First-principles data

DFT (r2SCAN) run on indium gallium arsenide InGa7As8 in F-43m finished: explicit (electron-phonon) part of the temperature derivative of the energy gap at room temperature = -0.21 meV/K, band gap ZPR at fixed lattice parameters = -30 meV, fixed-lattice el-ph ΔE_g(300 K) including ZPR = -78 meV
DFT (r2SCAN) run on CdGaSbTe in R3m finished: bandgap temperature coefficient dE_g/dT at room temperature = -0.23 meV/K, zero-point motion correction to the bandgap = -34 meV, band-gap renormalisation ΔE_g at room temperature = -81 meV, ΔE_g (0 K → 300 K) = -47 meV, isotropic average of the electronic dielectric tensor = 12.20
DFT (r2SCAN) run on copper beryllium gallium selenide CuBe2GaSe4 in I-42m finished: explicit (electron-phonon) part of the temperature derivative of the energy gap at room temperature = -0.36 meV/K, band gap ZPR at fixed lattice parameters = -96 meV, fixed-lattice el-ph ΔE_g(300 K) including ZPR = -165 meV
DFT (r2SCAN) run on YBi(PO4)2 in I-4m2 finished: thermal expansion contribution to the band gap temperature coefficient at room temperature = -0.08 meV/K, thermal-expansion term of the zero-point band-gap renormalisation = -28 meV, band gap shift at room temperature due to zero-point and thermal lattice expansion = -42 meV
DFT (r2SCAN) run on Mg3CdTe4 in P-43m finished: bandgap temperature coefficient dE_g/dT at room temperature = -0.65 meV/K, zero-point motion correction to the bandgap = -98 meV, band-gap renormalisation ΔE_g at room temperature = -244 meV, ΔE_g (0 K → 300 K) = -146 meV, isotropic average of the electronic dielectric tensor = 5.50